{"compound": "orthorhombic ZrClBr2", "space_group": "Cmcm, #63", "method": "SCAN+rVV10", "cell volume V (16 atoms) [Å³]": 466.7}